Simulation summary

- tetragonal Co$_8$Pt [No. 139], uniaxially strained by -0.5% along [110]: PBEsol+DMFT electronic heat capacity coefficient 112.23 mJ/(mol K²)
- tetragonal CrB, P = 15 GPa: PBEsol+DMFT electronic heat capacity coefficient 2.738 mJ/(mol K²)
- TaNb2TiCo8 [P3m1]: PBEsol+DMFT electronic heat capacity coefficient 84.88 mJ/(mol K²)
- (10$\bar{1}$1) rhombohedral Mn$_3$Ge$_2$ surface [No. 166], 8.4 Å thick film: PBEsol+DMFT electronic heat capacity coefficient 47.000 mJ/(mol K²)